Calculated properties

| formula | symmetry | method | result |
|---|---|---|---|
| La₂O₂Y | I4/mmm | DFT (PBEsol) | unit-cell volume 279.3 Å³; number of atoms in the cell 10; volume per atom 27.93 Å³ |
| GaAs | R-3m | PBE+D3(BJ) | unit-cell volume (hexagonal axes, Z = 6) 281.9 Å³ |